Formula, Symmetry, System, Theory, Calculated bandgap energy [eV]
Pd6NbSb, "P4/mmm, #123", -, HSE06, 0.00
ZrS2I2, "P-1, #2", +1.5% biaxial strain in the (001) plane, ωB97X, 6.80